First-principles data

## NiAl(110)/BaF2(110) interface
r²SCAN+rVV10 results
interlayer distance at the interface: 2.13 Å

## Ti(0001) on CoSi(110) (FeSi structure)
r²SCAN+rVV10 results
interlayer distance at the interface: 1.48 Å